DFT results

Compound & Symmetry & Case & Functional & Result \\
\hline
hexagonal-diamond Ge & - & under +3% shear between [0001] and [11-20] & GFN1-xTB (tight binding) & strain energy per atom 1.884 meV atom⁻¹; tangential stress 0.824 GPa \\
triclinic C15H12N2O6 & P-1 & - & r2SCAN+rVV10 & effective hole mass 6° away from the [1−10] direction 9.7 mₑ; effective hole mass 6° away from the [110] direction 15 mₑ \\
trigonal BiNi2Se3 & P-3m1 & - & r²SCAN & 4p orbital population per Se atom (occupied states) 4.5; EF-referenced center of mass of the occupied Se 4p partial DOS -3.82 eV \\
Cu3(SeO3)2Br2 & C2/m & - & r2SCAN+rVV10 & hole DOS effective mass 7.7 mₑ; hole effective density of states (Nv) at 300 K 5.4e+20 cm⁻³; splitting between the top valence band and the next same-spin band 0.00 eV \\